First-principles data

compound & space group & method & calculated band gap [eV] \\
\hline
B1 Mg2 & P$\bar{3}$m1 & r²SCAN & 0.00 \\